First-principles data

crystal; symmetry; method; remark; result
MgSeO₃; P2₁/m; r²SCAN+rVV10; -; "D_calc 4.36 g/cc; cohesive energy 4.39 eV/atom"
Zn₂K₂O₃; P2₁/c; r2SCAN; -; "D_calc 4.12 g/cc; ΔE vs. competing phases 1 meV per atom; cohesive energy 3.43 eV/atom"
Te-As-Ge-S glass (30 at.% As, 20 at.% Ge and 11 at.% S, balance Te); -; r²SCAN+rVV10; a learned potential made the glass; "material density 4.846 g/cc; Young's modulus 20.112 GPa; mean coordination number (MCN) 2.710; mean bond length 2.541 Å; E_form 0.033 eV/atom"
BaCdO2; P3121; r2SCAN; -; "D_calc 5.97 g/cc; ΔE vs. competing phases 65 meV per atom; cohesive energy 4.19 eV/atom"